Formula	Space group	Functional	Result
Ti$_3$Ir$_2$NiGaSi$_2$	Amm2, No. 38	r2SCAN meta-GGA	volume of the unit cell (Z = 2) 252.8 Å³
Hf$_3$ZrTa$_2$N$_6$	C2, No. 5	r2SCAN meta-GGA	unit cell volume 271.8 Å³; number of formula units Z 2
Ge3Si3C2	R3m	GGA-PBEsol	unit-cell volume (hexagonal axes, 24 atoms) 376.7 Å³
Sc$_2$NiPt$_3$Si$_4$	P$\bar{4}$m2, No. 115	r2SCAN meta-GGA	volume of the conventional unit cell (Z = 1) 156.1 Å³; volume per atom 15.61 Å³